Calculated properties

Formula & Space group & Method & Colour parameter L* & a* coordinate in CIELAB color space & CIELAB yellow-blue coordinate b* & C* value in CIELAB color space \\
\hline
ScFe$_2$Ge$_2$ & I4/mmm, no. 139 & r²SCAN & 75 & 3 & 6 & 7 \\